Computed values

Crystal  Space group  Functional  Remark  Bulk over shear modulus  Longitudinal sound speed [km/s]  Transverse sound speed [km/s]  Mean sound speed [km/s]  Debye temperature [K]  Minimum lattice thermal conductivity [W/(m K)]
MgNb2Se4  C2/m  r²SCAN  metallic, and in good metals electrons carry most of the heat  1.81  4.64  2.62  2.91  315  0.73